We ran r2SCAN on GdVRu₄Si₃ (P4/nmm) and found that its net magnetisation per formula unit is 0.00 μB. When RhCu (P4/mmm) is calculated with r2SCAN+rVV10 (remark: another spin order may be lower), the net magnetisation per formula unit is 1.01 μB. We ran PBE on MnAu2 (I4/mmm) and found that its net magnetisation per formula unit is 3.96 μB. We ran r2SCAN on SrPt₂Bi₂ (P2₁/m) and found that its net magnetisation per formula unit is 0.00 μB. When Cs₂NaFeH₆ (P3̄m1) is calculated with r2SCAN, the net magnetisation per formula unit is 0.00 μB. We ran r2SCAN on K₁₅Pb₂ (I4/mmm) and found that its net magnetisation per formula unit is 0.00 μB. When TiIrPt₂ (P4/mmm) is calculated with r2SCAN, the net magnetisation per formula unit is 0.00 μB. When BiCoF₆ (P2/c) is calculated with r2SCAN+U, the net magnetisation per formula unit is 0.00 μB. We ran RS-DDH on KFeF₆ (R3̄) (remark: another spin order may be lower) and found that its net magnetisation per formula unit is 3.00 μB. When Mn₃Co₂PtNi₂ (Fmm2) is calculated with HSE06, the net magnetisation per formula unit is 0.00 μB. We ran r2SCAN+D4 on NaCl-type GdBi (remark: other calculations of this phase find no net moment) and found that its net magnetisation per formula unit is 7.00 μB. When BaMn2Bi2 (I4/mmm) is calculated with PBEsol (remark: not the ground state), the net magnetisation per formula unit is 7.89 μB. We ran r2SCAN on PtBe2B2 (Aea2) and found that its net magnetisation per formula unit is 0.00 μB. We ran r2SCAN on Li₂C₂ (Immm) and found that its net magnetisation per formula unit is 0.00 μB. When Ga₁₆Sn₇OsO₃₂ (Cm) is calculated with r2SCAN, the net magnetisation per formula unit is 0.00 μB. When Sr₂MnS₃ (Pnma) is calculated with r2SCAN, the net magnetisation per formula unit is 0.00 μB. We ran r2SCAN on CuMg₃Sn₂S₈ (Imm2) and found that its net magnetisation per formula unit is 0.99 μB. When Mn₄FeAl₂O (P3̄m1) is calculated with PBEsol (remark: doubtful; another spin order may be lower), the net magnetisation per formula unit is 7.73 μB. When Rb₂SiS₃ (C2/m) is calculated with r2SCAN, the net magnetisation per formula unit is 0.00 μB. When Sr₂ScRuO₆ (Fm3̄m) is calculated with r2SCAN (remark: not the ground state), the net magnetisation per formula unit is 3.0 μB. When Rh₂VTe₂ (Pbam) is calculated with r2SCAN+rVV10, the net magnetisation per formula unit is 0.00 μB. When HfZrFeRu (F-43m) is calculated with r2SCAN, the net magnetisation per formula unit is 0.00 μB. When PaUO₄ (I4₁/amd) is calculated with r2SCAN+U, the net magnetisation per formula unit is 3.0 μB. When TiMoCo₂ (Fm3̄m) is calculated with revPBE (remark: another spin order may be lower), the net magnetisation per formula unit is 3.64 μB. We ran r2SCAN+rVV10 on BaAuP (P63/mmc) and found that its net magnetisation per formula unit is 0.00 μB. We ran HSE06 on CsCu₃CdF₁₂ (R3̄m) and found that its net magnetisation per formula unit is 0.00 μB. We ran rev-vdW-DF2 on SnICl (P2₁/m) and found that its net magnetisation per formula unit is 0.00 μB. We ran r2SCAN on Na₄SrSI₄ (P4/nmm) and found that its net magnetisation per formula unit is 0.00 μB. We ran r2SCAN on Sn2GeRuS4 (P1) and found that its net magnetisation per formula unit is 0.00 μB. We ran r2SCAN on CoFe₂Cu₂ (P2/m) (remark: another spin order may be lower) and found that its net magnetisation per formula unit is 7.63 μB. When perovskite TlMnF₃ is calculated with EV93, the net magnetisation per formula unit is 0.00 μB. We ran GAM on WCrSi₃C₅ (P3m1) (remark: another spin order may be lower) and found that its net magnetisation per formula unit is 1.93 μB.